DFT results

crystal & theory & remark & minimum thermal conductivity κ$_{min}$ at 300 K from the Cahill model [W/m·K] & Cahill-Pohl lower limit to the thermal conductivity at high T [W/m·K] & P-wave velocity V$_{P}$ [km s⁻¹] & transverse sound velocity v$_{t}$ [km s⁻¹] \\
\hline
amorphous AsSbSe (atomic ratio As:Sb:Se = 11:42:47) & r2SCAN+rVV10 & a learned potential made the glass; its conductivities tend to be high & 0.27 & 0.28 & 2.32 & 1.24 \\